Calculations on SrCaGe (space group Pnma) with HSE yield a theoretical minimum direct energy gap of 0.88 eV and a theoretical E_g^SOC of 0.86 eV.
Calculations on orthorhombic K2CoO3 (space group Cmcm, #63) with r²SCAN+U yield a largest spin magnetic moment in an atom-centered sphere of 2.11 μB.
With r²SCAN+rVV10, we obtain for the Cu3NbS4 (110) [P-43m]/Ga2AsP (112) [P-4m2] [zincblende (110)] interface an ideal work of separation (W_sep) of 0.74 J/m2, a shortest nearest-neighbor distance across the interface of 2.21 angstrom and an interfacial dipole shift of 1.32 eV.
With HSE, we obtain for orthorhombic La3GaTe6 (space group Cmc21, #36) a theoretical energy gap of 1.53 eV.
With HSE06+D3, we obtain for rhombohedral InGaSSe (space group R3m, #160) ((0001) in-plane biaxial strain of +1.6%) an atomic volume of 26.5 A^3/atom.
Calculations on the (0001) surface of Sr4Ga8Ge15 (space group R3) with r²SCAN+rVV10 (remark: may be polar) yield a surface energy σ of 0.98 J/m2.
Calculations on CaNi2(P2O7)2 (space group P1) with r²SCAN+U yield a hole mass m_h at 15 degrees from [11−1] of 6.6 m_e, a hole mass m_h at 18 degrees from [1−1−1] of 14 m_e and a hole mass m_h at 4 degrees from [1−11] of 29 m_e.
Calculations on the point defect Nb_Zr in tetragonal Ba2ZrS4 (space group I4/mmm, #139) with r²SCAN+rVV10 with HSE06 band edges (remark: further charges may be stable; The perfect crystal gains by a distortion that a defect or a carrier set off in another calculation, so it is probably unstable at 0 K, and these numbers are for the undistorted form) yield a no. of unpaired e⁻ (charge +1) of 0.00 and a no. of unpaired e⁻ (charge 0) of 1.